Simulation summary

SrAl3Si [I4mm] (spin-orbit: if heavy) was studied in r2SCAN, where its electrical resistivity due to phonon scattering at 300 K in the direction of highest conductivity (r²SCAN plus any spin-orbit coupling correction) equals 15.76 μΩ cm, its ρ_max/ρ_min over directions (r2SCAN, SOC-corrected where applicable) equals 3.76, its phonon-limited electrical resistivity at 77 K from the Ziman formula equals 3.02 μΩ cm, its temperature coefficient of the phonon-limited resistivity at 300 K (r2SCAN, with any spin-orbit correction) equals 0.375 % per K, its electron transport relaxation time τ_tr at 300 K (Drude model, r2SCAN, incl. any SOC correction) equals 8.8 fs and its plasma frequency (r2SCAN, with any SOC correction) equals 5.16 eV.